Simulation summary

When W2IrPt in No. 25 is calculated with revTPSS, the conventional cell volume is 59.02 Å³ and the number of formula units Z is 1.
When MgCo2(PO4)2F2 in P-1 is calculated with r²SCAN+U, the volume of the unit cell is 171.8 Å³ and the number of formula units Z is 1.